Computed values

r2SCAN+U+rVV10 gives K2Cu(C2O4)2·4H2O (space group P21/c) a formation energy of -1.30 eV/atom.

MACE-MPA-0 (machine-learned potential) gives Sn5Se6 (space group R-3m, #166) (remark: doubtful: it includes the strain energy of another functional's geometry) a formation energy of -0.41 eV/atom.